Computed values

Formula & Space group & Method & Result \\
\hline
TiTaCu2 & Pmmm & DFT (PBEsol) & lowest q = 0 optical phonon frequency ν$_{opt}$ (minus sign if imaginary) 107.7 cm^-1; electron-phonon coupling parameter 0.667; electronic MFP λ$_{e}$ (T = 300 K) 3.773 nm \\
InAl$_{2}$Sb$_{3}$ & P3m1 & LAK & calculated bandgap 0.99 eV \\